Q: What does r2SCAN give for Cu2AuAsTe4 (space group I-42m, #121) (with the lattice vectors of AgCu2AsTe4)?
A: The lowest Γ-point phonon frequency excluding acoustic modes (imaginary reported as negative) is 34.87 1/cm.

Task: estimate the r2SCAN result for Fe2YB2 (space group I4/mmm, #139).
Answer: number of 4d electrons per yttrium atom in filled states 2.1, occupied Y 4d band center relative to the Fermi level -3.28 eV, number of 3d electrons per iron atom in filled states 6.7, occupied Fe 3d band center relative to the Fermi level -2.72 eV, number of 2p electrons per boron atom in filled states 2.6 and occupied B 2p band center relative to the Fermi level -3.19 eV